DFT results

When B<sub>Si</sub> in manganese aluminum silicide MnAlSi (space group No. 107) (at the chemical potential limit most favorable to the defect) is calculated with r2SCAN with HSE06 band edges (remark: further charges may be stable), the formation energy (charge -1, Fermi level at VBM) is 2.41 eV. When Yb<sub>2</sub>Pt intermetallic (space group No. 62) is calculated with DFT-r2SCAN, the 5d-projected electron count per Yb site in the occupied bands is 1.6, the normalized first moment of the occupied Yb 5d projected density of states about E<sub>F</sub> is -2.62 eV, the 4f-projected electron count per Yb site in the occupied bands is 13.7, the normalized first moment of the occupied Yb 4f projected density of states about E<sub>F</sub> is -0.32 eV, the 5d-projected electron count per Pt site in the occupied bands is 9.0 and the normalized first moment of the occupied Pt 5d projected density of states about E<sub>F</sub> is -3.49 eV. When the calcium copper arsenide CaCuAs<sub>2</sub> (space group No. 62) is calculated with DFT-r2SCAN, the interband ε<sub>2</sub> averaged over 800–2500 nm is 18. We ran DFT-r2SCAN on the (10-2) surface of La2S3 (space group P21/m) (remark: perhaps lowered by a distortion) and found that its γ<sub>surf</sub> is 0.64 J m-2. We ran DFT-r2SCAN on ScZr2 (space group C2/c) and found that its resistivity × MFP, worst axis is 21.3 ×10⁻¹⁶ Ω m². When Li10B14O25Cl2 (space group F23) is calculated with DFT-r2SCAN, the NLO coefficient d<sub>powder</sub> is 0.08 pm/V, the largest nonlinear optical coefficient d with fundamental and second harmonic polarised in the same direction is 0.11 pm/V, the refraction index is 1.641 and the Miller coefficient is 0.016 pm/V. We ran DFT-r2SCAN on Hf3RhGe3 (space group C2/m) and found that its density of states at the Fermi level is 0.39 per eV per atom. When the barium lanthanum plutonium oxide BaLaPuO<sub>6</sub> (space group No. 163) is calculated with r2SCAN+U, the EFG V<sub>zz</sub> (Ba) is 3.97 ×10²¹ V/m², the electric field gradient asymmetry η at the barium nucleus is 0.00, the magnitude of the Ba quadrupole coupling constant is 22.6 MHz, the highest ν<sub>NQR</sub>(Ba) is 11.3 MHz, the EFG V<sub>zz</sub> (La) is 19.2 ×10²¹ V/m² and the electric field gradient asymmetry η at the lanthanum nucleus is 0.00. When Mg<sub>3</sub>TaPt<sub>12</sub> intermetallic (space group No. 123) is calculated with DFT-r2SCAN, the ΔE<sub>f</sub> is -0.69 eV per atom. We ran DFT-r2SCAN on Ba4AsTe2I (space group I4/mmm) and found that its ΔE<sub>f</sub> is -1.94 eV per atom. When the (110) surface of Fe7Au (space group Im-3m) is calculated with RPBE, the O adsorption energy (RPBE) is -0.77 eV, the C adsorption energy (RPBE) is 1.20 eV and the ΔE_C* − ΔE_O* (RPBE) is 1.974 eV. When Ba2Zn3In4Ga (space group P-4m2) is calculated with DFT-r2SCAN, the atomic volume is 25.6 Å³ per atom. We ran DFT-PBEsol on Zr2Sn (space group P63/mmc) and found that its atomic volume is 21.4 Å³ per atom. When 1L MoTe<sub>2</sub> in contact with TaS<sub>2</sub> is calculated with r2SCAN+rVV10, the W<sub>ad</sub> (unrelaxed) is 0.350 J m-2, the interface distance d is 3.46 angstrom, the contact work function is 6.09 eV and the sheet-induced vacuum level shift is -0.982 eV. We ran DFT-r2SCAN on the indium gallium aluminum phosphide In<sub>2</sub>GaAl<sub>2</sub>P<sub>5</sub> (space group No. 119) (+0.75% shear, axes [110] and [001]) and found that its softest optical mode frequency at q = 0 (negative if unstable) is 61.69 cm^-1, its one-third of the trace of the high-frequency dielectric tensor is 8.588 and its orientationally averaged refractive index in the long-wavelength limit is 2.930. We ran r2SCAN+rVV10 on a cubic LuRh<sub>2</sub> (100)/orthorhombic Ta<sub>3</sub>N<sub>5</sub> (110) stack and found that its shortest interfacial contact distance is 2.15 angstrom and its interface dipole barrier is -0.80 eV. When the palladium copper antimonide PdCu<sub>4</sub>Sb (space group No. 216) (at 12 GPa) is calculated with DFT-PBEsol, the softest optical mode frequency at q = 0 (negative if unstable) is 47.29 cm^-1. We ran DFT-r2SCAN on V6RhSn (space group Pm-3) and found that its volume-normalised absorption cross-section of a small spherical particle in water over 400–700 nm is 11 μm²/μm³ and its volume-normalised absorption cross-section of a small spherical particle in water over 700–1350 nm is 2.8 μm²/μm³. When holes in InP3O9 (space group Cc) is calculated with r2SCAN + SOC (remark: The holes are so heavy that they may hop rather than move in bands, which the calculation assumes), the Seebeck coefficient at 900 K and a carrier concentration of 1e+18 cm⁻³ is 837 μV K⁻¹, the Seebeck coefficient at 900 K and a carrier concentration of 1e+19 cm⁻³ is 639 μV K⁻¹, the Seebeck coefficient at 900 K and a carrier concentration of 1e+20 cm⁻³ is 441 μV K⁻¹ and the Seebeck coefficient at 900 K and a carrier concentration of 1e+21 cm⁻³ is 243 μV K⁻¹. We ran HISS on Ba substituting for La in LaRhP (space group I41md) (1 in 10) and found that its electronic DOS in a window of about ±0.4 eV centered on the Fermi energy is 0.383 states/eV per atom. When orthorhombic SrBi<sub>2</sub>Ta<sub>2</sub>O<sub>9</sub> (100) with an orthorhombic SrHfO<sub>3</sub> (010) overlayer is calculated with r2SCAN+rVV10 with HSE06 band edges, the ΔE<sub>v</sub> (film relative to the substrate) is 0.376 eV and the ΔE<sub>c</sub> (film relative to the substrate) is 2.38 eV. When LaGeSbO6 (space group P312) (at 600 K) is calculated with DFT-r2SCAN, the κ<sub>L</sub> along a is 5.0 W/m·K, the lattice thermal conductivity along [010] is 5.0 W/m·K and the c-axis lattice thermal conductivity is 3.7 W/m·K. When Ag6 Au2 S1 Se3 (space group No. 5) is calculated with DFT-HSE06, the calculated energy band gap is 0.91 eV. When Cs2ScAlF4Cl4 (space group I4/mmm) is calculated with DFT-PBEsol, the atomic volume is 21.9 Å³ per atom.